Rb3NdY2S6 (C2/m) was studied in r2SCAN+rVV10, where its volume equals 27.7 A^3/atom.